Computed values

TiNiGa on ZnO(0001) by r²SCAN => energy per unit interface area -2.61 J/m²
Pt2Se3 (space group R-3m) by rev-vdW-DF2 => average volume per atom 20 Å³/atom
C2H4CdN8O2 (space group P-1) by r²SCAN+rVV10 => 2p-projected electron count per N site in the occupied bands 3.3, normalized first moment of the occupied N 2p projected density of states about the VBM -4.06 eV, 1s-projected electron count per H site in the occupied bands 0.4, normalized first moment of the occupied H 1s projected density of states about the VBM -7.14 eV
Hf2PdGe2 (space group P4/mbm), point defect In_Ge, substitution level 1/12 by r²SCAN+D3(BJ) => substitutional energy 1.5 eV
K6CuSi2O8 (space group P-1), F substituting for O (site 4 of 4), 1 in 16 by PBEsol => substitutional energy -0.7 eV
ScHfTaO6 (space group P42nm) by r²SCAN => Ta–O nearest-neighbor distance 1.99 Å, Hf–O nearest-neighbor distance 2.08 Å, Sc–O nearest-neighbor distance 2.10 Å
Bi14Mo5O36 (space group C2), electrons as charge carriers by r²SCAN + SOC (remark: The electrons are so heavy that they may hop rather than move in bands, which the calculation assumes) => S at carrier concentration 1e+18 cm⁻³ and T = 300 K -638 μV/K, S at carrier concentration 1e+19 cm⁻³ and T = 300 K -440 μV/K, S at carrier concentration 1e+20 cm⁻³ and T = 300 K -249 μV/K, S at carrier concentration 1e+21 cm⁻³ and T = 300 K -82 μV/K
KNaNbOF5 (space group Pna2_1) by r²SCAN => mean Bader effective charge Q_B of K 0.91 e, mean Bader effective charge Q_B of Na 0.91 e, mean Bader effective charge Q_B of Nb 3.00 e, mean Bader effective charge Q_B of O -1.05 e, mean Bader effective charge Q_B of F -0.75 e